DFT results

Bi3SbSe6 (R3m) | r²SCAN+D3(BJ)+SOC | volume of the conventional unit cell (hexagonal axes): 850.2 Å³ | number of formula units Z: 3
ordered In0.5Al0.5N (Pna2_1) | HSE | volume of the unit cell: 202.4 Å³ | number of atoms in the cell: 16 | volume per atom: 12.65 Å³
FeMoS4Cl (P4/nmm) | rVV10 | unit cell volume (14 atoms): 346.8 Å³
Mg2Sc2Ti2O9 (P-3c1) | r²SCAN+U+rVV10 | cell volume (30 atoms): 321.3 Å³